Simulation summary

crystal & symmetry & functional & g(E$_F$) [per eV per atom] \\
\hline
Cu1 Pd6 Sn1 & P4/mmm, tetragonal & r2SCAN meta-GGA & 0.81 \\